First-principles data

With r2SCAN+rVV10, we obtain for Rb5SrBr6 (space group C2/m) an energy above hull of 64 meV/atom, a cohesive energy of 3.15 eV/atom, a states at Fermi level of 0.20 per eV per atom, an unenhanced Sommerfeld coefficient of 5.6 mJ/(mol K²) and a density of 3.37 g/cm³. Calculations on monoclinic Ca3AgGa3 (space group C2/m) with r²SCAN yield an energy above hull of 29 meV/atom, a cohesive energy of 2.99 eV/atom, a states at Fermi level of 0.70 per eV per atom, an unenhanced Sommerfeld coefficient of 11.55 mJ/(mol K²) and a density of 4.24 g/cm³. With r2SCAN+U, quasi-harmonic to first order, at constant pressure, with the electrons' part, if any, we obtain for orthorhombic SrCu3O4 (space group Cmmm) a heat capacity at constant pressure at 300 K by r2SCAN+U of 165.6 J/(mol K). With r2SCAN+U, we obtain for triclinic FeV(PO4)2F2 (space group P-1) a vibrational entropy (50 K) of 13 J/(mol K), a vibrational entropy (100 K) of 50 J/(mol K), a vibrational entropy (200 K) of 143 J/(mol K), a vibrational entropy (298 K) of 225 J/(mol K), a vibrational entropy (600 K) of 417 J/(mol K) and a vibrational entropy (1000 K) of 581 J/(mol K). With r²SCAN, we obtain for rhombohedral Pt4AuZn10 (space group R-3m) an energy above hull of 97 meV/atom, a cohesive energy of 3.08 eV/atom, a states at Fermi level of 0.27 per eV per atom, an unenhanced Sommerfeld coefficient of 9.6 mJ/(mol K²), a density of 10.42 g/cm³ and a formation energy with spin-orbit coupling of -0.339 eV/atom. Calculations on rhombohedral FeCo3Sb12 (space group R-3) with r²SCAN yield an energy above hull of 13 meV/atom, a cohesive energy of 3.18 eV/atom, a states at Fermi level of 0.005 per eV per atom, an unenhanced Sommerfeld coefficient of 0.21 mJ/(mol K²), a density of 7.50 g/cm³ and a formation energy with spin-orbit coupling of -0.089 eV/atom. Calculations on LaMoBO6 (space group P21) with r2SCAN, quasi-harmonic to first order, at constant pressure, with the electrons' part, if any yield a heat capacity at constant pressure at 300 K by r2SCAN of 156.6 J/(mol K). Calculations on orthorhombic Ni5PdGe3 (space group Amm2) with PBEsol+DMFT yield an electronic heat capacity coefficient γ of 6.948 mJ/(mol K²). With PBEsol+DMFT, we obtain for La2TiNbGe2 (space group P-4m2) (+1% biaxial strain in the (001) plane) an electronic heat capacity coefficient γ of 18.498 mJ/(mol K²). Calculations on rhombohedral PdPt2Cu (space group R-3m) with r²SCAN yield an energy above hull of 9 meV/atom, a cohesive energy of 4.95 eV/atom, a states at Fermi level of 0.98 per eV per atom, an unenhanced Sommerfeld coefficient of 9.20 mJ/(mol K²), a density of 16.18 g/cm³ and a formation energy with spin-orbit coupling of -0.110 eV/atom. With r²SCAN, we obtain for tetragonal SrFe2C2 (space group I4/mmm) an energy above hull of 142 meV/atom, a cohesive energy of 5.22 eV/atom, a states at Fermi level of 0.22 per eV per atom, an unenhanced Sommerfeld coefficient of 2.60 mJ/(mol K²) and a density of 5.71 g/cm³. Calculations on rhombohedral La4Ag2InAl (space group R-3m) with r²SCAN yield an energy above hull of 38 meV/atom, a cohesive energy of 3.81 eV/atom, a states at Fermi level of 0.84 per eV per atom, an unenhanced Sommerfeld coefficient of 15.84 mJ/(mol K²) and a density of 6.53 g/cm³. With r²SCAN, we obtain for monoclinic Ca4Pd3Ag2 (space group C2/m) an energy above hull of 89 meV/atom, a cohesive energy of 3.41 eV/atom, a states at Fermi level of 0.40 per eV per atom, an unenhanced Sommerfeld coefficient of 8.46 mJ/(mol K²) and a density of 5.62 g/cm³. With r²SCAN, we obtain for Cu2Sb-type MnFeAs an isochoric heat capacity (50 K) of 17.7 J/(mol K), an isochoric heat capacity (100 K) of 45.9 J/(mol K), an isochoric heat capacity (200 K) of 65.1 J/(mol K), an isochoric heat capacity (298 K) of 70.2 J/(mol K), an isochoric heat capacity (600 K) of 73.5 J/(mol K) and an isochoric heat capacity (1000 K) of 74.4 J/(mol K). With r2SCAN+U, we obtain for orthorhombic Bi2CoRuO8 (space group Cmmm) a vibrational entropy (50 K) of 17 J/(mol K), a vibrational entropy (100 K) of 62 J/(mol K), a vibrational entropy (200 K) of 164 J/(mol K), a vibrational entropy (298 K) of 251 J/(mol K), a vibrational entropy (600 K) of 434 J/(mol K) and a vibrational entropy (1000 K) of 582 J/(mol K). Calculations on tetragonal HfSiSe (space group P4/nmm) with r2SCAN+rVV10 yield an energy above hull of 0.0 meV/atom, a cohesive energy of 5.87 eV/atom, a states at Fermi level of 0.10 per eV per atom, an unenhanced Sommerfeld coefficient of 0.72 mJ/(mol K²), a density of 8.79 g/cm³ and a formation energy with spin-orbit coupling of -1.126 eV/atom. Experimentally, it has a density of 8.65 g/cm³ (tetragonal, X-ray density). With r²SCAN, we obtain for B2 CoAl (space group Pm-3m) a vibrational entropy (50 K) of 0.8 J/(mol K), a vibrational entropy (100 K) of 6.8 J/(mol K), a vibrational entropy (200 K) of 25.0 J/(mol K), a vibrational entropy (298 K) of 40.8 J/(mol K), a vibrational entropy (600 K) of 72.8 J/(mol K) and a vibrational entropy (1000 K) of 97.6 J/(mol K). As measured, it has a standard entropy of 54.4 J/(mol K) (cubic, 298 K). With PBEsol+DMFT, we obtain for hexagonal Sc2Co3Ga(10-10) (space group P63/mmc) (d_slab = 8.6 Å) an electronic heat capacity coefficient γ of 34.554 mJ/(mol K²). Calculations on orthorhombic Nb2WMo (space group Pmmm) with GGA-PBEsol yield a lowest optical phonon at the zone centre (negative if imaginary) of 161.7 cm⁻¹, a mean linear thermal expansion coefficient at 300 K of 5.575 10⁻⁶/K, a mean Grüneisen parameter at 300 K of 1.685, a heat capacity at constant pressure at 300 K of 95.68 J/(mol K) and an entropy at 298.15 K of 121.56 J/(mol K). With r²SCAN, we obtain for monoclinic Ba6SrMg2 (space group C2/m) an energy above hull of 39 meV/atom, a cohesive energy of 1.95 eV/atom, a states at Fermi level of 0.78 per eV per atom, an unenhanced Sommerfeld coefficient of 16.47 mJ/(mol K²) and a density of 3.28 g/cm³. Calculations on monoclinic MgMn2Fe2(PO4)4 (space group Pm) with r2SCAN+U yield an energy above hull of 72 meV/atom, a states at Fermi level of 0.21 per eV per atom, an unenhanced Sommerfeld coefficient of 12.8 mJ/(mol K²) and a density of 3.52 g/cm³. Calculations on tetragonal Ni4Pd5 (space group I4/mmm) with r²SCAN yield an energy above hull of 38 meV/atom, a cohesive energy of 4.32 eV/atom, a states at Fermi level of 0.61 per eV per atom, an unenhanced Sommerfeld coefficient of 13.05 mJ/(mol K²) and a density of 10.66 g/cm³. With PET-OMAD-S (machine-learned potential), we obtain for A15 Cr3Pt (space group Pm-3n) a lowest optical phonon at the zone centre (negative if imaginary) of 82.11 cm⁻¹, a mean linear thermal expansion coefficient at 300 K of 9.012 10⁻⁶/K, a mean Grüneisen parameter at 300 K of 2.264, a heat capacity at constant pressure at 300 K of 93.84 J/(mol K) and an entropy at 298.15 K of 116.44 J/(mol K). Calculations on tetragonal Ca2NiPt4Si3 (space group P-4m2) with r²SCAN yield an energy above hull of 76 meV/atom, a cohesive energy of 5.46 eV/atom, a states at Fermi level of 0.68 per eV per atom, an unenhanced Sommerfeld coefficient of 15.9 mJ/(mol K²), a density of 9.70 g/cm³ and a formation energy with spin-orbit coupling of -0.891 eV/atom. Calculations on orthorhombic BaCr2O4 (space group Pmmn) with r2SCAN, quasi-harmonic to first order, at constant pressure, with the electrons' part, if any yield a heat capacity at constant pressure at 300 K by r2SCAN of 135.1 J/(mol K). Calculations on W3Rh3Pt2 (space group Pmmm) with r²SCAN yield an energy above hull of 74 meV/atom, a cohesive energy of 6.65 eV/atom, a states at Fermi level of 0.58 per eV per atom, an unenhanced Sommerfeld coefficient of 10.96 mJ/(mol K²), a density of 17.65 g/cm³ and a formation energy with spin-orbit coupling of -0.197 eV/atom. Calculations on normal spinel Mg2SnO4 with r²SCAN yield an isochoric heat capacity (50 K) of 11.2 J/(mol K), an isochoric heat capacity (100 K) of 40.6 J/(mol K), an isochoric heat capacity (200 K) of 98.0 J/(mol K), an isochoric heat capacity (298 K) of 129.5 J/(mol K), an isochoric heat capacity (600 K) of 161.0 J/(mol K) and an isochoric heat capacity (1000 K) of 169.4 J/(mol K). With r²SCAN, we obtain for tetragonal TaMo2B2 (space group P4/mbm) an energy above hull of 97 meV/atom, a cohesive energy of 6.82 eV/atom, a states at Fermi level of 0.48 per eV per atom, an unenhanced Sommerfeld coefficient of 5.65 mJ/(mol K²), a density of 11.13 g/cm³ and a formation energy with spin-orbit coupling of -0.501 eV/atom. With r²SCAN, we obtain for tetragonal Ti4TaZn5 (space group P4/mmm) an energy above hull of 28 meV/atom, a cohesive energy of 3.62 eV/atom, a states at Fermi level of 0.48 per eV per atom, an unenhanced Sommerfeld coefficient of 11.3 mJ/(mol K²), a density of 7.52 g/cm³ and a formation energy with spin-orbit coupling of -0.218 eV/atom. With r²SCAN, we obtain for Mg9In2Ga (space group P4/mmm) an energy above hull of 17 meV/atom, a cohesive energy of 2.02 eV/atom, a states at Fermi level of 0.40 per eV per atom, an unenhanced Sommerfeld coefficient of 11.3 mJ/(mol K²) and a density of 3.34 g/cm³. With r²SCAN, we obtain for AcRuIrGe2 (space group I-4m2) an energy above hull of 0.0 meV/atom, a cohesive energy of 5.72 eV/atom, a states at Fermi level of 0.44 per eV per atom, an unenhanced Sommerfeld coefficient of 5.15 mJ/(mol K²), a density of 11.18 g/cm³ and a formation energy with spin-orbit coupling of -0.772 eV/atom. Calculations on tetragonal Ni4ZnAl5 (space group P4/mmm) with r²SCAN yield an energy above hull of 83 meV/atom, a cohesive energy of 4.32 eV/atom, a states at Fermi level of 0.30 per eV per atom, an unenhanced Sommerfeld coefficient of 7.0 mJ/(mol K²) and a density of 5.85 g/cm³.